r2SCAN predicts that La4FeAl (space group P-1) has a number of electrons in occupied 3p states per Al atom of 2.1 and an EF-referenced center of mass of the occupied Al 3p partial DOS of -1.20 eV. r2SCAN predicts that cubic Ca3MgAl (space group #221) has a number of electrons in occupied 3p states per Al atom of 3.6 and an EF-referenced center of mass of the occupied Al 3p partial DOS of -1.09 eV. r2SCAN predicts that SrPd2Sn2 (space group P21/m) has a number of electrons in occupied 4d states per Pd atom of 9.4, an EF-referenced center of mass of the occupied Pd 4d partial DOS of -3.26 eV, a number of electrons in occupied 5s states per Sn atom of 1.5, an EF-referenced center of mass of the occupied Sn 5s partial DOS of -7.48 eV, a number of electrons in occupied 5p states per Sn atom of 2.9 and an EF-referenced center of mass of the occupied Sn 5p partial DOS of -2.74 eV. r2SCAN predicts that triclinic FeGa2Se3S (space group #1) has a number of electrons in occupied 3d states per Fe atom of 6.4, a centroid of the occupied Fe 3d PDOS (E_VBM = 0) of -3.11 eV, a number of electrons in occupied 4s states per Ga atom of 1.0, a centroid of the occupied Ga 4s PDOS (E_VBM = 0) of -7.97 eV, a number of electrons in occupied 4p states per Ga atom of 1.7 and a number of electrons in occupied 4p states per Se atom of 4.6. r²SCAN+rVV10 predicts that FeZr6Cl14 (space group Cmce) has a number of electrons in occupied 3d states per Fe atom of 6.8, a centroid of the occupied Fe 3d PDOS (E_VBM = 0) of -1.71 eV, a number of electrons in occupied 4d states per Zr atom of 2.7, a number of electrons in occupied 3p states per Cl atom of 5.4 and a centroid of the occupied Cl 3p PDOS (E_VBM = 0) of -4.28 eV. r²SCAN+rVV10 predicts that rhombohedral BiSb (space group #166) has a number of electrons in occupied 6s states per Bi atom of 1.9, an EF-referenced center of mass of the occupied Bi 6s partial DOS of -11.13 eV, a number of electrons in occupied 6p states per Bi atom of 3.1, an EF-referenced center of mass of the occupied Bi 6p partial DOS of -2.99 eV, a number of electrons in occupied 5s states per Sb atom of 1.8 and an EF-referenced center of mass of the occupied Sb 5s partial DOS of -9.24 eV. r2SCAN gives monoclinic La8PdAg2 (space group #12) a number of electrons in occupied 4d states per Ag atom of 9.7 and an EF-referenced center of mass of the occupied Ag 4d partial DOS of -5.16 eV. r2SCAN predicts that Pt7InSi2 (space group I4/mmm) has a number of electrons in occupied 5d states per Pt atom of 9.0, an EF-referenced center of mass of the occupied Pt 5d partial DOS of -3.67 eV, a number of electrons in occupied 5s states per In atom of 1.1, an EF-referenced center of mass of the occupied In 5s partial DOS of -6.74 eV, a number of electrons in occupied 5p states per In atom of 2.1 and an EF-referenced center of mass of the occupied In 5p partial DOS of -4.58 eV. r²SCAN+rVV10 predicts that monoclinic Ba4As2IBr (space group #10) has a number of electrons in occupied 5p states per Ba atom of 6.0, a centroid of the occupied Ba 5p PDOS (E_VBM = 0) of -12.93 eV, a number of electrons in occupied 4s states per As atom of 1.8, a centroid of the occupied As 4s PDOS (E_VBM = 0) of -8.31 eV, a number of electrons in occupied 4p states per As atom of 5.0 and a centroid of the occupied As 4p PDOS (E_VBM = 0) of -0.37 eV. r2SCAN gives cubic Ba2LaAuO6 (space group #225) a number of electrons in occupied 5d states per Au atom of 8.1, a centroid of the occupied Au 5d PDOS (E_VBM = 0) of -4.98 eV, a number of electrons in occupied 2p states per O atom of 5.0 and a centroid of the occupied O 2p PDOS (E_VBM = 0) of -1.49 eV. r2SCAN predicts that monoclinic FrLiBeF4 (space group #14) has a number of electrons in occupied 2p states per F atom of 5.7 and a centroid of the occupied F 2p PDOS (E_VBM = 0) of -1.21 eV. r2SCAN gives orthorhombic CaIrAl2 (space group #62) a number of electrons in occupied 5d states per Ir atom of 8.3, an EF-referenced center of mass of the occupied Ir 5d partial DOS of -3.13 eV, a number of electrons in occupied 3p states per Al atom of 2.4 and an EF-referenced center of mass of the occupied Al 3p partial DOS of -3.26 eV. r2SCAN predicts that Ca2Pt4Zn3In (space group P-4m2) has a number of electrons in occupied 5d states per Pt atom of 9.3, an EF-referenced center of mass of the occupied Pt 5d partial DOS of -3.15 eV, a number of electrons in occupied 3d states per Zn atom of 10, an EF-referenced center of mass of the occupied Zn 3d partial DOS of -7.26 eV, a number of electrons in occupied 5s states per In atom of 1.4 and an EF-referenced center of mass of the occupied In 5s partial DOS of -5.98 eV. r²SCAN+U+rVV10 predicts that Cs2NaNiCl6 (space group P-3m1) has a number of electrons in occupied 5p states per Cs atom of 6.0, an EF-referenced center of mass of the occupied Cs 5p partial DOS of -6.16 eV, a number of electrons in occupied 3d states per Ni atom of 8.2, an EF-referenced center of mass of the occupied Ni 3d partial DOS of -3.37 eV, a number of electrons in occupied 3p states per Cl atom of 5.6 and an EF-referenced center of mass of the occupied Cl 3p partial DOS of -1.55 eV. r2SCAN predicts that RbAu(IO3)4 (space group C2) has a number of electrons in occupied 2p states per O atom of 4.9 and a centroid of the occupied O 2p PDOS (E_VBM = 0) of -2.19 eV. r²SCAN+rVV10 gives monoclinic Tl3LaSm2Te6 (space group #12) a number of electrons in occupied 5d states per Sm atom of 1.9, a number of electrons in occupied 5s states per Te atom of 1.7, a centroid of the occupied Te 5s PDOS (E_VBM = 0) of -10.95 eV, a number of electrons in occupied 5p states per Te atom of 4.5 and a centroid of the occupied Te 5p PDOS (E_VBM = 0) of -2.45 eV. r²SCAN+rVV10 gives trigonal AgTa2S4 (space group #156) a number of electrons in occupied 4d states per Ag atom of 9.8, an EF-referenced center of mass of the occupied Ag 4d partial DOS of -4.66 eV, a number of electrons in occupied 5d states per Ta atom of 3.9, a number of electrons in occupied 3p states per S atom of 4.5 and an EF-referenced center of mass of the occupied S 3p partial DOS of -3.97 eV. r2SCAN predicts that tetragonal Y2ScAuN (space group #123) has a number of electrons in occupied 2p states per N atom of 4.2 and an EF-referenced center of mass of the occupied N 2p partial DOS of -4.17 eV. r2SCAN predicts that tetragonal Zr6MoAu (space group #139) has a number of electrons in occupied 4d states per Zr atom of 3.1, an EF-referenced center of mass of the occupied Zr 4d partial DOS of -1.36 eV, a number of electrons in occupied 4d states per Mo atom of 5.5, an EF-referenced center of mass of the occupied Mo 4d partial DOS of -1.37 eV, a number of electrons in occupied 5d states per Au atom of 9.5 and an EF-referenced center of mass of the occupied Au 5d partial DOS of -5.42 eV. r²SCAN+rVV10 predicts that triclinic CdSb2F12 (space group #2) has a number of electrons in occupied 2p states per F atom of 5.6 and a centroid of the occupied F 2p PDOS (E_VBM = 0) of -1.45 eV. r2SCAN predicts that monoclinic MgAu(SeO3)2 (space group #12) has a number of electrons in occupied 5d states per Au atom of 9.2, a centroid of the occupied Au 5d PDOS (E_VBM = 0) of -3.63 eV, a number of electrons in occupied 4p states per Se atom of 2.1, a centroid of the occupied Se 4p PDOS (E_VBM = 0) of -5.91 eV, a number of electrons in occupied 2p states per O atom of 4.9 and a centroid of the occupied O 2p PDOS (E_VBM = 0) of -3.89 eV. r²SCAN+rVV10 gives triclinic C15H11N3O6 (space group #2) a number of electrons in occupied 2p states per N atom of 3.0 and a centroid of the occupied N 2p PDOS (E_VBM = 0) of -6.57 eV. r2SCAN gives monoclinic Pd6Cu3Sn (space group #11) a number of electrons in occupied 5p states per Sn atom of 2.5 and an EF-referenced center of mass of the occupied Sn 5p partial DOS of -4.26 eV. r²SCAN+rVV10 gives monoclinic Ag5Te6 (space group #12) a number of electrons in occupied 4d states per Ag atom of 9.8, an EF-referenced center of mass of the occupied Ag 4d partial DOS of -4.75 eV, a number of electrons in occupied 5s states per Te atom of 1.9, an EF-referenced center of mass of the occupied Te 5s partial DOS of -11.31 eV, a number of electrons in occupied 5p states per Te atom of 4.4 and an EF-referenced center of mass of the occupied Te 5p partial DOS of -2.72 eV. r2SCAN predicts that monoclinic Y4Cu2Ga5 (space group #10) has a number of electrons in occupied 4p states per Ga atom of 2.2 and an EF-referenced center of mass of the occupied Ga 4p partial DOS of -2.39 eV. r2SCAN predicts that Hf4GaBi (space group I422) has a number of electrons in occupied 6s states per Bi atom of 1.4, an EF-referenced center of mass of the occupied Bi 6s partial DOS of -12.45 eV, a number of electrons in occupied 6p states per Bi atom of 3.4 and an EF-referenced center of mass of the occupied Bi 6p partial DOS of -4.25 eV. r2SCAN predicts that Sc8CO3S3 (space group R-3m) has a number of electrons in occupied 3d states per Sc atom of 1.8, an EF-referenced center of mass of the occupied Sc 3d partial DOS of -3.02 eV, a number of electrons in occupied 2p states per C atom of 3.4, an EF-referenced center of mass of the occupied C 2p partial DOS of -3.00 eV, a number of electrons in occupied 2p states per O atom of 5.0 and an EF-referenced center of mass of the occupied O 2p partial DOS of -6.71 eV. r2SCAN gives monoclinic Zr3Fe2Pd2As4 (space group #6) a number of electrons in occupied 4s states per As atom of 1.6, an EF-referenced center of mass of the occupied As 4s partial DOS of -12.00 eV, a number of electrons in occupied 4p states per As atom of 3.8 and an EF-referenced center of mass of the occupied As 4p partial DOS of -4.06 eV. r²SCAN+rVV10 gives monoclinic Y4RhCl5 (space group #12) a number of electrons in occupied 4d states per Y atom of 1.8, an EF-referenced center of mass of the occupied Y 4d partial DOS of -3.02 eV, a number of electrons in occupied 4d states per Rh atom of 8.2, an EF-referenced center of mass of the occupied Rh 4d partial DOS of -3.15 eV, a number of electrons in occupied 3p states per Cl atom of 5.4 and an EF-referenced center of mass of the occupied Cl 3p partial DOS of -6.40 eV. r2SCAN gives YSc2AuO (space group P4/mmm) a number of electrons in occupied 2p states per O atom of 4.9 and an EF-referenced center of mass of the occupied O 2p partial DOS of -6.85 eV. r²SCAN+rVV10 predicts that orthorhombic Rb2NaInSb2 (space group #72) has a number of electrons in occupied 4p states per Rb atom of 6.0, a centroid of the occupied Rb 4p PDOS (E_VBM = 0) of -12.02 eV, a number of electrons in occupied 5s states per In atom of 1.1, a centroid of the occupied In 5s PDOS (E_VBM = 0) of -5.44 eV, a number of electrons in occupied 5p states per In atom of 1.9 and a number of electrons in occupied 5s states per Sb atom of 1.6. r²SCAN+rVV10 gives triclinic C11H12Cl3NO3 (space group #2) a number of electrons in occupied 2p states per C atom of 2.6, a centroid of the occupied C 2p PDOS (E_VBM = 0) of -4.72 eV, a number of electrons in occupied 1s states per H atom of 0.7, a centroid of the occupied H 1s PDOS (E_VBM = 0) of -5.43 eV, a number of electrons in occupied 2p states per O atom of 4.6 and a centroid of the occupied O 2p PDOS (E_VBM = 0) of -3.82 eV.